Calculated properties

We ran r²SCAN+rVV10 on Mo5NiP2 (space group P-4) and found that its volume of the conventional unit cell (32 atoms) is 441.9 Å³.

When beta-dimolybdenum nitride is calculated with r2SCAN meta-GGA, the unit cell volume is 143.4 Å³ and the number of formula units Z is 4.

We ran rev-vdW-DF2 on Pt7Se8 (space group P-3m1) and found that its unit-cell volume is 299.7 Å³, its number of atoms in the cell is 15 and its volume per atom is 19.98 Å³.

When BaSrCeBiO6 (space group P-1) is calculated with r²SCAN+rVV10, the volume of the unit cell is 324.4 Å³, the number of formula units Z is 2 and the volume per atom is 16.22 Å³.